{"formula": "Fe3NiP2", "sg": "Pmc21", "xc": "G₀W₀@PBEsol", "lifetime of electrons at 2 eV by G0W0 from PBEsol [fs]": 3.5, "inelastic mean free path of electrons at 2 eV by G0W0 from PBEsol [nm]": 1.0, "inelastic mean free path of electrons at 5 eV by G0W0 from PBEsol [nm]": 0.9, "lifetime of holes at 2 eV by G0W0 from PBEsol [fs]": 2.4, "inelastic mean free path of holes at 2 eV by G0W0 from PBEsol [nm]": 0.2, "ratio of majority to minority electrons' paths at 2 eV by G0W0 from PBEsol": 3.2}